Simulation summary

Sr2FeH6 in Fm-3m
functional: DFT-r2SCAN
vibrational free energy (50 K): 143 meV/atom
vibrational free energy (100 K): 142 meV/atom
vibrational free energy (200 K): 135 meV/atom
vibrational free energy (298 K): 124 meV/atom
vibrational free energy (600 K): 66 meV/atom
vibrational free energy (1000 K): -54 meV/atom

V<sub>2</sub>W<sub>2</sub>S<sub>7</sub>Se in Cm, No. 8, Vac<sub>W</sub><sup>×</sup> defect (next to 5 S and 1 Se), supercell size: 24 atoms
functional: rVV10
remark: doubtful: it relaxed to a cell whose proportions differ from the given one's by over 8%
density of states within about 0.4 eV of the Fermi level: 0.422 states/eV per atom
spin polarisation near the Fermi level: -22.82 %
net spin moment of the cell: 3.383 μB
largest spin moment on one atom: 0.767 μB